Calculated properties

Task: estimate the r2SCAN result for Ni24Pt5 (space group I-43m).
Answer: energy above hull (E_hull) 73 meV per atom, energy of cohesion 4.82 eV/atom, N(EF) 1.20 per eV per atom, band value of the electronic specific heat coefficient 81.8 mJ/(mol K²), density 11.89 g/cm3 and formation energy with SOC 0.015 eV/atom

Task: estimate the r2SCAN result for GdCoRu (space group Imma).
Answer: energy above hull (E_hull) 0.0 meV per atom, energy of cohesion 5.22 eV/atom, N(EF) 0.92 per eV per atom, band value of the electronic specific heat coefficient 6.51 mJ/(mol K²) and density 10.36 g/cm3